Calculated properties

When sodium yttrium diphosphate in P2₁ is calculated with DFT (r2SCAN) (remark: signs depend on the cell's orientation), the linear electro-optic coefficient r22 is 1.60 pm/V, the linear electro-optic coefficient r32 is -1.42 pm/V, the linear electro-optic coefficient r12 is -0.93 pm/V, the linear electro-optic coefficient r61 is -0.82 pm/V, the linear electro-optic coefficient r43 is -0.79 pm/V and the linear electro-optic coefficient r41 is -0.10 pm/V.
When electrons in CaAlSiN3 in P21 is calculated with r²SCAN+SOC, the 900 K Seebeck coefficient when doped to 1e+18 carriers per cubic centimeter is -666 μV/K, the 900 K Seebeck coefficient when doped to 1e+19 carriers per cubic centimeter is -468 μV/K, the 900 K Seebeck coefficient when doped to 1e+20 carriers per cubic centimeter is -274 μV/K and the 900 K Seebeck coefficient when doped to 1e+21 carriers per cubic centimeter is -114 μV/K.